DFT results

| Compound | Space group | Method | ΘCW [K] |
|---|---|---|---|
| BaMnF6 | R-3m | r2SCAN+U | -1.2 |